Task: estimate the r2SCAN result for copper aluminum indium oxide (Cu2AlInO4) [R-3m, #166].
Answer: cell volume (hexagonal axes) 564.1 Å³ and number of formula units Z 6